Computed values

formula; space group; functional; result; experimental value
Bi2GeO4F2; I4/mmm; PBE; "density 8.02 g/cm³; cohesive energy 4.20 eV/atom"; -
KPbFe2O3F3; R32; r2SCAN+U; "density 5.99 g/cm³; energy above competing phases 62 meV/atom"; -
CsThPaSe5; Amm2; r2SCAN+rVV10; "density 5.97 g/cm³; cohesive energy 5.10 eV/atom"; -
Rb2Y2SnSe5; P21/m; r2SCAN+rVV10; "density 4.50 g/cm³; energy above competing phases 43 meV/atom; cohesive energy 4.42 eV/atom"; -
ordered Hf0.5Ti0.5O2; P-4m2; r2SCAN; "density 7.68 g/cm³; cohesive energy 7.16 eV/atom"; Hf0.5Ti0.5O2 (Pbcn): density = 7.21 g/cm³
ZrTiAs2; P63mc; r2SCAN; "density 6.35 g/cm³; energy above competing phases 9 meV/atom; cohesive energy 5.22 eV/atom; states at Fermi level 0.41 per eV per atom"; -
ordered FeI0.5Br1.5; P1; PBE+U; density 4.03 g/cm³; -
ThNiP; P2_13; r2SCAN; "density 9.64 g/cm³; cohesive energy 5.71 eV/atom; states at Fermi level 0.568 per eV per atom"; -